First-principles data

RbN3 (space group No. 166); PBEsol; computed minimum direct energy gap: 4.429 eV
Pb2CdS3 (space group No. 71); HSE06; computed minimum direct energy gap: 1.769 eV
PdGeS2Se (space group No. 12), +0.75% biaxial strain in the (010) plane; HSE06; computed minimum direct energy gap: 2.326 eV
TiClI3 (space group No. 186), at 1.5 GPa; optB88-vdW; computed minimum direct energy gap: 1.432 eV